Formula & Symmetry & Method & Remark & Result \\
\hline
Ge2Sb2Se5 & No. 164 & PBE+rVV10L & - & unit-cell volume 227.1 Å³; number of formula units Z 1 \\
F21Hf3LuZn3 & No. 36 & PBE0 & - & volume of the unit cell 1868 Å³; number of formula units Z 4 \\
W & Im-3m & r2SCAN & - & volume of the conventional unit cell (2 atoms) 31.82 Å³ \\
FH3K2Mg & No. 71 & LDA & - & unit cell volume 201.4 Å³; number of atoms in the cell 14; volume per atom 14.39 Å³ \\
Mo5Ti & No. 2 & r2SCAN+SOC & - & unit cell volume (Z = 1) 93.63 Å³ \\
Mn5Si3-type Si3Y5 & - & r2SCAN0 & - & volume of the unit cell (Z = 2) 395.0 Å³; volume per atom 24.69 Å³ \\
Se5Te & No. 5 & PET-OMAD-S+D3(BJ) (machine-learned potential) & doubtful: it relaxed to a cell whose proportions differ from the given one's by over 8% & volume of the conventional unit cell 283.5 Å³; number of atoms in the cell 12; volume per atom 23.62 Å³ \\
Ag5Au6In & No. 71 & PBEsol & - & unit cell volume (Z = 2) 410.6 Å³ \\
BeHg3S3Te & No. 160 & optB88-vdW & - & unit cell volume (hexagonal axes) 609.6 Å³; number of formula units Z 3; volume per atom 25.40 Å³ \\
C2NNa2P & No. 25 & PET-OMat-S (machine-learned potential) & - & unit cell volume 120.8 Å³; number of atoms in the cell 6 \\
Mo3O9Rb & No. 191 & r2SCAN+rVV10 & - & unit cell volume 178.0 Å³; number of formula units Z 1; volume per atom 13.69 Å³ \\
CsPbRbS4Th & No. 10 & MACE-MPA-0 (machine-learned potential) & - & cell volume (Z = 1) 255.1 Å³ \\